[HSE06] BiMnCl6 (space group C2, #5): theoretical band gap = 1.6 eV